C10H10CdCl2N2 in P21/c; r²SCAN+rVV10; field gradient Vzz (N): -7.21 ×10²¹ V/m²; field gradient's asymmetry (N): 0.25; quadrupole coupling size (N): 3.56 MHz; highest NQR line (N): 2.89 MHz; field gradient Vzz (Cd): -7.60 ×10²¹ V/m²; field gradient's asymmetry (Cd): 0.05
MnS2 (manganese disulfide) in P-3m1; r²SCAN+rVV10; gain of the lowest order found, collinear or not, over the try's own: 2.9 meV per magnetic atom; gain of a non-collinear order with the crystal held: 4.5 meV per magnetic atom; angle between the nearest spins that lie on no one line: 60 °; gain of a non-collinear order over the lowest collinear one: 2.9 meV per magnetic atom; gain of a non-coplanar order over the lowest flat or collinear one: 0.0 meV per magnetic atom; lead of the lowest order, collinear or not, over parallel spins: 4 meV per magnetic atom
MnCr2Se4 in Fd-3m; hybrid DFT (HSE06); calculated band gap: 1.07 eV
TaMoN in P4/nmm, n-type carriers; r²SCAN + SOC (remark: The undoped crystal's own electrons and holes change the coefficient by 10 μV/K or more up to 10²¹ per cm³ at 300 K, up to 10²¹ at 600 K and up to 10²¹ at 900 K, and the second set's often at heavier doping and lower temperature too. Those values, of which some even have their sign reversed, hang on the overlap, and on giving electrons and holes the same relaxation time. r2SCAN can close a real gap. HSE06 gives these bands no gap); Seebeck coefficient at 300 K (doping 1e+18 per cm³): 1 μV/K; Seebeck coefficient at 300 K (doping 1e+19 per cm³): 1 μV/K; Seebeck coefficient at 300 K (doping 1e+20 per cm³): 2 μV/K; Seebeck coefficient at 300 K (doping 1e+21 per cm³): 4 μV/K
cubic rubidium hexabromostannate, p-type transport; HSE06 + SOC; highest power factor over relaxation time (300 K): 15 ×10¹⁰ W/(m K² s); highest power factor over relaxation time (600 K): 30 ×10¹⁰ W/(m K² s); highest power factor over relaxation time (900 K): 37 ×10¹⁰ W/(m K² s)
ZrSn3Se8 in P2/m, sheet, 1 layer; HSE06+D3; surface ionization energy: 6.65 eV
HfMo2CrN4 in P3m1; DFT (r2SCAN); reflectance at 589 nm: 62.10 %; refractive index at 589 nm: 2.284; extinction coefficient at 589 nm: 3.650; refractive index at 193 nm: 2.339; extinction coefficient at 193 nm: 1.700
Tl2ZnSnCl6 in P1; r²SCAN+rVV10; mean electron mass: 0.84 m_e
Ag2SbAsTe4 in P2/m; r²SCAN+rVV10; volume: 26.5 Å³/atom
cubic ZnGa2O4(100)/hexagonal CuAlO2(10-10) interface; r²SCAN+rVV10; shortest distance across: 1.89 Å; interface dipole: 0.53 eV
Hg3O2Cl2 in P21/c; DFT (r2SCAN); field gradient Vzz (O): -5.53 ×10²¹ V/m²; field gradient's asymmetry (O): 0.70; quadrupole coupling size (O): 3.42 MHz; highest NQR line (O): 0.951 MHz; field gradient Vzz (Cl): 5.45 ×10²¹ V/m²; field gradient's asymmetry (Cl): 0.99
Ga2Al5 in C2/c; DFT (r2SCAN); interband ε2 (3 eV): 5.7; interband ε2 (5 eV): 1.1